{"compound": "C5H10Cl3MoO2", "space_group": "P-1", "method": "r2SCAN+rVV10", "field gradient Vzz (Mo) [×10²¹ V/m²]": 13.0, "field gradient's asymmetry (Mo)": 0.07, "quadrupole coupling size (Mo) [MHz]": 6.94, "highest NQR line (Mo) [MHz]": 2.08}